First-principles data

Compound  Symmetry  System  Functional  Remark  Defect formation energy at mid-gap [eV]
S9 Sb8 Se3  No. 2  F_S, site 2i at 0.06 0.06 0.38, in the growth that favours it most  r2SCAN+rVV10 with HSE06 band edges  further charges may be stable  0.31
C₁₃H₈AgF₃N₂O₃S₂  No. 2  Vac_O, site 2i at 0.29 0.53 0.64, in equilibrium with the phases into which the crystal would decompose  r2SCAN+rVV10 with HSE06 band edges  -  0.70
hexagonal BaTiO₃  -  Vac_O, site 6h at 0.52 0.04 0.25, in the growth that favours it most  r2SCAN with HSE06 band edges  further charges may be stable; The perfect crystal gains by a distortion that a defect or a carrier set off in another calculation, so it is probably unstable at 0 K, and these numbers are for the undistorted form; Its formation energy is below zero at every Fermi level, so either the crystal takes up this defect in bulk, or a competing phase that would limit it isn't listed  -3.53
copper vanadium selenide Cu₃VSe₄  No. 215  Mg_Cu, in the growth that favours it most  r2SCAN with HSE06 band edges  -  1.25
NASICON-type SrZr₄(PO₄)₆  -  Zr_Sr, in the growth that favours it most  r2SCAN with HSE06 band edges  -  2.47
wurtzite ZnTe  No. 186  I_Te, in the growth that favours it most  r2SCAN+rVV10 with HSE06 band edges  -  0.82
O4 Pd1 S1  No. 15  Cuᵢ, in the growth that favours it most  r2SCAN with HSE06 band edges  further charges may be stable  1.79
B4 Ba2 Se13  No. 14  Br_Se, site 4e at 0.46 0.23 0.94, in the growth that favours it most  r2SCAN with HSE06 band edges  -  1.12
γ-Si₃N₄  No. 227  As_Si, site 8a at 0.12 0.12 0.12, in the growth that favours it most  r2SCAN with HSE06 band edges  further charges may be stable  2.92
Ge2 N6 Sr5  No. 15  Sm_Sr, site 8f at 0.16 0.41 0.72, in equilibrium with the phases into which the crystal would decompose  r2SCAN with HSE06 band edges  -  0.28
I6 K2 Te1  No. 14  Sb_Te, in equilibrium with the phases into which the crystal would decompose  r2SCAN+rVV10 with HSE06 band edges  -  0.31
Ag1 Mo1 O6 P1  No. 14  F_O, site 4e at 0.04 0.16 0.76, in the growth that favours it most  r2SCAN with HSE06 band edges  -  -0.13
Ba1 O8 P2 Pd1  No. 12  Cr_Pd, in equilibrium with the phases into which the crystal would decompose  r2SCAN with HSE06 band edges  further charges may be stable  -0.05
Cu2 Hg1 S3 Si1 Te1  No. 8  Pm_Hg, in the growth that favours it most  r2SCAN with HSE06 band edges  -  0.46
Al3 B1 C3  No. 185  Si_B, site 4b at 1/3 2/3 0.26, in the growth that favours it most  r2SCAN with HSE06 band edges  further charges may be stable  2.64
cadmium zinc telluride CdZnTe₂  No. 160  Vac_Zn, in the growth that favours it most  r2SCAN+rVV10 with HSE06 band edges  further charges may be stable  0.62
Ag2GeO3  P212121  C on O's site, site 4a at 0.19 0.64 0.71, in equilibrium with the phases into which the crystal would decompose  r2SCAN with HSE06 band edges  -  8.77
Cd1 N3 O6 Tl1  No. 146  Tb_Cd, in equilibrium with the phases into which the crystal would decompose  r2SCAN with HSE06 band edges  further charges may be stable  1.48
Ca4Si2O7F2  P21/c  Al on Si's site, site 4e at 0.23 0.19 0.63, in the growth that favours it most  r2SCAN with HSE06 band edges  -  0.15
zinc indium aluminum oxide ZnInAlO₄  No. 63  F_O, site 8f at 0 0.24 0.52, in the growth that favours it most  r2SCAN with HSE06 band edges  -  -0.59
AgZn2InS4  I-42m  S vacancy, in the growth that favours it most  r2SCAN with HSE06 band edges  -  1.86
Bi1 O6 Sb1 Sn1  No. 163  Sb_Sn, in the growth that favours it most  r2SCAN with HSE06 band edges  -  -0.49
Cu1 P2 Se1  No. 61  F_Se, in the growth that favours it most  r2SCAN+rVV10 with HSE06 band edges  -  1.62
La-Mg-Bi compound LaMg₃Bi₃  No. 148  Zr_La, in the growth that favours it most  r2SCAN+rVV10 with HSE06 band edges  further charges may be stable  1.28